DFT results

r2SCAN predicts that Gd3Zn11 (space group Immm) has an ε′(633 nm) of -5.4 and an imaginary part of the dielectric constant at a wavelength of 633 nm of 21. Boltzmann transport with scattering in proportion to the density of states (r2SCAN's bands fitted to HSE06's, with spin-orbit coupling) predicts that Zn₂PbSiAs₄ (space group I4̄) (temperature: 900, bands: hse06, doping: 19) has a thermoelectric power for 10¹⁹ electrons/cm³ at 900 K in the DOS scattering model of -247 μV/K and a S (p = 10¹⁹ cm⁻³, T = 900 K, 1/τ ∝ DOS) of 236 μV/K. r2SCAN with HSE06 band edges predicts that interstitial Ge in Ca2GeO4 (space group Pnma) (remark: further charges may be stable) has a (4+/2+) defect level above the top of the valence band of 1.75 eV, a (4+/2+) defect level below the bottom of the conduction band of 3.71 eV, a (2+/+) defect level above the top of the valence band of 3.35 eV, a (2+/+) defect level below the bottom of the conduction band of 2.11 eV, a (+/0) defect level above the top of the valence band of 3.80 eV and a donor ionization energy (+/0) of 1.66 eV. r2SCAN gives Ca₅PdO₆ (space group C2/m) a pressure derivative of the band gap of 6.6 meV/GPa, a calculated bandgap volume deformation potential α_V of -0.82 eV, a calculated derivative of the smallest direct gap with respect to ln V of -0.82 eV, a volume dependence of the magnetic moment, ∂ln m/∂ln V of 0.07 and an inverse volume compressibility of 124 GPa. r2SCAN with HSE06 band edges gives Zn-site Cr (Cr_{Zn}) in ordered Cd₀.₈Zn₀.₂S (space group R3m) (at the chemical potential limit most favorable to the defect) (remark: further charges may be stable) a defect formation energy at mid-gap of 0.63 eV. r2SCAN+rVV10 predicts that SrCr₄Se₈ (space group R3̄m) has a single-axis rms displacement u_rms (Sr, 0 K) of 0.049 angstrom, a single-axis rms displacement u_rms (Cr, 0 K) of 0.047 angstrom and a single-axis rms displacement u_rms (Se, 0 K) of 0.044 angstrom. r2SCAN predicts that La₇Zn₃N₂ (space group Cmmm) has a volume-normalized absorption cross section of a small nanosphere in water (400–700 nm) of 26 μm²/μm³ and a volume-normalized absorption cross section of a small nanosphere in water (700–1350 nm) of 5.5 μm²/μm³. HSE06 predicts that SrFe(CO₃)₂ (space group P1̄) has a calculated band gap of 3.94 eV.